{"formula": "CaNiPtSi2", "sg": "I-4m2", "xc": "r²SCAN", "colour CIELAB (L*)": 73, "colour CIELAB (a*)": 6, "colour CIELAB (b*)": 10, "colour CIELAB (C*)": 12}
{"formula": "Sc2BiAs", "sg": "P63/mmc", "xc": "r²SCAN", "colour CIELAB (L*)": 73, "colour CIELAB (a*)": -1, "colour CIELAB (b*)": -6, "colour CIELAB (C*)": 6}
{"formula": "Sc4Ni2PdAu", "sg": "R-3m", "xc": "r²SCAN", "colour CIELAB (L*)": 69, "colour CIELAB (a*)": 1, "colour CIELAB (b*)": 8, "colour CIELAB (C*)": 8}
{"formula": "Ti5MoRh4", "sg": "P4/mmm", "xc": "r²SCAN", "colour CIELAB (L*)": 77, "colour CIELAB (a*)": 0.00, "colour CIELAB (b*)": 3, "colour CIELAB (C*)": 3}
{"formula": "TaFeNiAl", "sg": "F-43m", "xc": "r²SCAN", "colour CIELAB (L*)": 75, "colour CIELAB (a*)": 6, "colour CIELAB (b*)": -1, "colour CIELAB (C*)": 6}
{"formula": "CaPtGa4", "sg": "Cmcm", "xc": "r²SCAN", "colour CIELAB (L*)": 84, "colour CIELAB (a*)": -1, "colour CIELAB (b*)": 3, "colour CIELAB (C*)": 3}
{"formula": "Pt2TiAl", "sg": "I4/mmm", "xc": "r²SCAN", "colour CIELAB (L*)": 74, "colour CIELAB (a*)": 3, "colour CIELAB (b*)": -1, "colour CIELAB (C*)": 3}
{"formula": "SrAu", "sg": "Cmcm", "xc": "r²SCAN", "colour CIELAB (L*)": 72, "colour CIELAB (a*)": 10, "colour CIELAB (b*)": 13, "colour CIELAB (C*)": 17}
{"formula": "BaSrAuGeSi2", "sg": "Fmmm", "xc": "r²SCAN", "colour CIELAB (L*)": 72, "colour CIELAB (a*)": -2, "colour CIELAB (b*)": 2, "colour CIELAB (C*)": 3}
{"formula": "ScCuAl", "sg": "P-62m", "xc": "r²SCAN", "colour CIELAB (L*)": 79, "colour CIELAB (a*)": -1, "colour CIELAB (b*)": -2, "colour CIELAB (C*)": 2}
{"formula": "CaRhGe", "sg": "P21/c", "xc": "r²SCAN", "colour CIELAB (L*)": 73, "colour CIELAB (a*)": 4, "colour CIELAB (b*)": -2, "colour CIELAB (C*)": 5}
{"formula": "Y4SnAsTe2", "sg": "P2/m", "xc": "r2SCAN+rVV10", "colour CIELAB (L*)": 65, "colour CIELAB (a*)": 0.00, "colour CIELAB (b*)": 0.00, "colour CIELAB (C*)": 0.00}